Calculated properties

According to r2SCAN+rVV10, C22H30N4O12Zn3 (space group P-1) has an electron density-of-states effective mass of 14 mₑ, a Nc at room temperature of 1.4e+21 cm^-3, an energy separation to the next conduction band of 1.99 eV, an effective mass of holes of 8.6 mₑ, a valence band DOS mass of 9.6 mₑ and a hole effective density of states (Nv) at room temperature of 7.5e+20 cm^-3.

At the r2SCAN+rVV10 level, AuCsSeS2 (space group C2/c) shows an electron density-of-states effective mass of 0.57 mₑ, a Nc at room temperature of 1.1e+19 cm^-3, an energy separation to the next conduction band of 0.56 eV, an effective mass of holes of 1.7 mₑ, a valence band DOS mass of 3.5 mₑ and a hole effective density of states (Nv) at room temperature of 1.6e+20 cm^-3.